{"compound": "Fe₂O₄Ti", "space_group": "C2/c, No. 15", "method": "r2SCAN+U", "net magnetic moment [μB/formula unit]": 0.00}
{"compound": "Bi₂₃MoS₆Se₃₀", "space_group": "Cm, No. 8", "method": "r2SCAN+rVV10", "remark": "the magnetic order is undecided", "magnetic moment per formula unit [μB]": 3.0}